Formula	Space group	Theory	Remark	Result
Y3Pt	Pnma, no. 62	MACE-MPA-0 (machine-learned potential)	-	unit cell volume 447.6 Å³; number of atoms in the cell 16
TlFeS2	C2/m, no. 12	PBEsol	not the ground state; doubtful	unit cell volume (16 atoms) 331.9 Å³
Pd5Cu3	C2/m, no. 12	EAM (force field)	-	unit cell volume (Z = 4) 448.3 Å³
LaZn2As2	P-3m1, no. 164	r²SCAN	-	unit cell volume (5 atoms) 110.1 Å³